Simulation summary

Compound  Method  Result
film of aluminum(100) on scandium fluoride (100)  r2SCAN+rVV10  shortest distance across 1.78 Å; interface dipole -0.275 eV
film of zirconium nitride (100) on AlO₂H(100)  r2SCAN+rVV10  shortest distance across 1.69 Å; interface dipole 0.18 eV
film of gold(100) on zinc gallate (100)  r2SCAN+rVV10  shortest distance across 2.23 Å; interface dipole -0.640 eV
film of pentamolybdenum trisilicide (100) on zirconium germanate (001)  r2SCAN+rVV10  shortest distance across 2.13 Å; interface dipole 0.0514 eV
film of Co₂MnSi(110) on PbTi₃O₇(100), fit 2  r2SCAN+rVV10  shortest distance across 1.89 Å; interface dipole 1.14 eV
Pnnm OsAs2(010) on P42/mnm GeO2(101)  r2SCAN+rVV10  shortest distance across 1.81 Å
film of tantalum disilicide (0001) on BaCu₂S₂(001)  r2SCAN+rVV10  shortest distance across 2.26 Å; interface dipole -1.03 eV
film of silver(111) on ceria(111)  r2SCAN+rVV10  shortest distance across 2.33 Å; interface dipole 0.0326 eV
film of platinum(110) on boron arsenide (110)  r2SCAN+rVV10  shortest distance across 2.10 Å; interface dipole 0.538 eV
I4/mcm Mo2B(211) on Fm-3m GeTe(100)  r2SCAN+rVV10  shortest distance across 2.11 Å; interface dipole 0.380 eV
film of magnesium aluminate (100) on zinc gallate (100), fit 2  r2SCAN+rVV10  shortest distance across 1.90 Å
film of iron palladium (001) on Ga₂AsP(001) [zincblende (100)]  r2SCAN+rVV10  shortest distance across 2.53 Å; interface dipole -0.263 eV